First-principles data

Crystal  Space group  Method  Result
W3MoS4Te4  Cm, #8  optB88-vdW  unit cell volume 564.8 Å³; number of formula units Z 2; volume per atom 23.53 Å³
ScSbSeTe2  P2_1/m, #11  PBE+D3(BJ)  unit cell volume (Z = 2) 286.0 Å³
Mo3O8  P2_1/m, #11  r2SCAN+U  unit cell volume 306.2 Å³; number of formula units Z 2
CuCd2  Fddd, #70  DFT (r2SCAN)  cell volume 861.1 Å³; number of formula units Z 16; volume per atom 17.94 Å³